Simulation summary

LaAgSnSe3 in P21/m by r²SCAN+rVV10 => E(VB) − E(VB−1) 0.16 eV
Y3NS3 in Pnma by r2SCAN => E(VB) − E(VB−1) 0.00 eV
Na₆P₄O₁₀·4H₂O in P1̄ by r2SCAN => E(VB) − E(VB−1) 1.11 eV
CsRbH2Cl4 in I422 by r²SCAN+rVV10 => E(VB) − E(VB−1) 0.00 eV
TlRbSe in P3m1 by r²SCAN+rVV10 => E(VB) − E(VB−1) 0.60 eV
BaLa2ZnS5 in I4/mcm by r2SCAN => E(VB) − E(VB−1) 0.00 eV
ZnNaKTe₂ in C2/c by r²SCAN+rVV10 => E(VB) − E(VB−1) 0.12 eV
C₄H₆ClN₃O₄ in P2₁/c by r²SCAN+rVV10 => E(VB) − E(VB−1) 0.00 eV
In₄CuAg₃Te₈ in P4̄ by r²SCAN+rVV10 => E(VB) − E(VB−1) 0.00 eV
ErSmLi₂Se₄ in P2/m by r2SCAN => E(VB) − E(VB−1) 0.04 eV
Rb2CoH5 in P4/mmm by r2SCAN => E(VB) − E(VB−1) 0.00 eV
Li2Mg2TeO6 in C2/m by r2SCAN => E(VB) − E(VB−1) 0.43 eV
BaNpO₄(OH)·H₂O in P1̄ by r2SCAN => E(VB) − E(VB−1) 0.07 eV
C₂₂H₃₂S₄ in P1̄ by r²SCAN+rVV10 => E(VB) − E(VB−1) 1.50 eV
SnY₂Na₂S₆ in C2/m by r2SCAN => E(VB) − E(VB−1) 0.01 eV
WCa₃O₆ in R3̄ by r2SCAN => E(VB) − E(VB−1) 0.01 eV